First-principles data

- Zn₂Sn (Cmcm): r²SCAN principal EFG component Vzz at the Sn site -7.49 ×10²¹ V/m², EFG asymmetry parameter η at the Sn site 0.46
- AgAu₅TaNbS₈ (P-4m2): r2SCAN-L mean atomic volume 26.9 A^3/atom
- Zr5Pb3Sb (P63/mcm), (10-10) surface, ending in Pb over Zr: r²SCAN γ_surf 1.27 J/m^2
- Er(SeO3)Cl (Pnma): r²SCAN mean force-constant self-term for Er 224 N/m, mean force-constant self-term for Se 548 N/m, mean force-constant self-term for Cl 57 N/m, mean force-constant self-term for O 244 N/m
- Cd₂ZnSeS₂ (Cmc2₁): PET-MAD-S 1.6 (machine-learned potential) formation enthalpy -0.86 eV atom⁻¹
- CH8N4O4Te (P-1): vdW-DF2 calculated smallest direct gap 2.856 eV
- Ti₄Zn₃Ga (Pmmm): r²SCAN titanium 3d density of states at the Fermi energy per eV per titanium atom 0.73, zinc 3d density of states at the Fermi energy per eV per zinc atom 0.013, gallium 4s density of states at the Fermi energy per eV per gallium atom 0.006, gallium 4p density of states at the Fermi energy per eV per gallium atom 0.19
- Co₂ZnSi (P4/mmm): r²SCAN shortest Co–Si bond length 2.33 Å, shortest Co–Zn bond length 2.52 Å
- Sn2VO5 (P-1): r2SCAN+U+rVV10 formation enthalpy -2.01 eV atom⁻¹
- CrNiRh₂ (P4/mmm): r²SCAN magnetic moment 0.19 μ_B/atom
- GeSi₅ (P2/c), +2% (001) biaxial strain: MS2 electron effective mass 0.29 mₑ
- PtS₂ (P-3m1), in the NiS₂ lattice: vdW-DF-cx C13 88.01 GPa, C33 115.8 GPa, C44 124.6 GPa, Poisson's ratio (Hill) 0.253
- InLu₅N₆ (C2/m): HSE06 electron effective mass 0.28 mₑ
- BiSc₃S₆ (P2₁/m): r2SCAN with spin–orbit coupling Seebeck coefficient α (undoped, direction of maximum σ, T = 900 K) 275 μV K⁻¹, thermoelectric power of the undoped crystal along its second-best conducting axis at 900 K 758 μV K⁻¹, Seebeck coefficient α without doping (third most conductive axis, T = 900 K) 645 μV K⁻¹
- MgGe4S2 (P2/m): HSE06+D3 formation enthalpy -0.47 eV atom⁻¹
- gallium nitride covered by a-Sc₂Zr₂O₇: r2SCAN with hybrid band edges (remark: a learned potential made the glass; this method failed a lab check: barrier for electrons) conduction band offset (barrier for electrons) 1.625 eV
- CaCuN (P42/mmc), N vacancy: r2SCAN with HSE06 band edges unpaired electron count at charge +1 0.00, unpaired electron count at charge 0 1
- TbMn2Si2 (I4/mmm): r²SCAN root-mean-square displacement of Tb along one axis at 0 K 0.033 Å, root-mean-square displacement of Mn along one axis at 0 K 0.042 Å, root-mean-square displacement of Si along one axis at 0 K 0.048 Å
- TaTl on amorphous HfO2: r2SCAN with HSE06 band edges (remark: a learned potential made the glass; doubtful) ΦBp 3.89 eV
- YScB12 (P4/mmm): r²SCAN yttrium 4d density of states at the Fermi energy per eV per yttrium atom 0.37, scandium 3d density of states at the Fermi energy per eV per scandium atom 0.96, boron 2p density of states at the Fermi energy per eV per boron atom 0.056
- Mg₂NiZn₃ (R-3m): r²SCAN perceptual lightness L* 84, CIELAB a* (+ red, − green) -3, color parameter b* 0.00, chroma (C*ab) 3
- RbLiCdTe₂ (I-4m2): r2SCAN+rVV10 energy above the convex hull 0.0 meV atom⁻¹, cohesion energy 2.78 eV atom⁻¹, theoretical density 4.81 g/cc, formation energy E_f calculated with spin–orbit coupling (SOC) -1.018 eV atom⁻¹
- Li₄Y₅Tl₄ (I4/m): r²SCAN μ_0M_s 0.044 T, spin polarization P at the Fermi energy 58 %
- RbO₂F₂ (C2/m): HSE06 calculated electronic band gap 0.00 eV